Within r2SCAN with spin–orbit coupling, electrons in Bi6TeO12 (R-3) is found to have a thermoelectric power (TEP) at 900 K with doping of 1e+18 per cubic centimetre of -718 μV/K, a thermoelectric power (TEP) at 900 K with doping of 1e+19 per cubic centimetre of -519 μV/K, a thermoelectric power (TEP) at 900 K with doping of 1e+20 per cubic centimetre of -321 μV/K and a thermoelectric power (TEP) at 900 K with doping of 1e+21 per cubic centimetre of -122 μV/K.
Within HSE06 with spin–orbit coupling, electrons in BaCu$_{2}$SnS$_{4}$ (barium copper tin sulfide) (No. 5) is found to have a thermoelectric power (TEP) at 900 K with doping of 1e+18 per cubic centimetre of -515 μV/K, a thermoelectric power (TEP) at 900 K with doping of 1e+19 per cubic centimetre of -320 μV/K, a thermoelectric power (TEP) at 900 K with doping of 1e+20 per cubic centimetre of -147 μV/K and a thermoelectric power (TEP) at 900 K with doping of 1e+21 per cubic centimetre of -53 μV/K.